Calculated properties

1. CoO2 (C2/m): PBEsol+DMFT at 600 K with no U on the anions (remark: as a metal, which may be false) T_vis of a 10 nm metal film from DMFT 38 %, optical spectral weight ratio SW_DMFT/SW_band (0.5 eV cutoff) 87 %, solar absorptance α_s of the smooth metallic surface (DMFT) 60 %, optical absorption coefficient α at λ = 633 nm (DMFT) 37.1 per μm, DMFT reflectance at 633 nm 39 %, paramagnetic-phase gap from DMFT optics 0.0 eV
2. RbLiWS4 (P21/m): r2SCAN+rVV10 electron effective mass along b 1.0 mₑ, electron effective mass along a direction 2° from [100] 1.1 mₑ, m_e* (2° from c*) 15 mₑ
3. Tl2Ba2AgO6 (C2/m): r²SCAN partial DOS of Tl 6s states at E_F per eV and Tl atom 0.070, partial DOS of Tl 6p states at E_F per eV and Tl atom 0.025, partial DOS of Ag 4d states at E_F per eV and Ag atom 0.26, partial DOS of Ba 5d states at E_F per eV and Ba atom 0.007, partial DOS of O 2p states at E_F per eV and O atom 0.12
4. BaSr3Ca2 (P4/mmm): r²SCAN cohesive energy per atom 1.90 eV atom⁻¹, ρ_calc 2.50 g/cm3